a-SnO2–In2O3–Ga2O3 (81.7 mol% SnO2, 11.2 mol% In2O3, 7.1 mol% Ga2O3); r2SCAN+rVV10 (remark: a learned potential made the glass); mean Born charge (Ga) 3.10 e; mean Born charge (In) 3.39 e; mean Born charge (O) -2.08 e; mean Born charge (Sn) 4.10 e
KO3Ru (Pm-3m); DFT-r2SCAN; magnetic moment 0.00 μB per atom